DFT results

The point defect Ru_Fe in hcp iron (P6₃/mmc) (1 in 36) was studied in DFT (PBEsol) (remark: doubtful: the cells may be in different spin or electronic states, so their differences needn't come from the stated change), where its substitution energy E_sub equals 0.27 eV.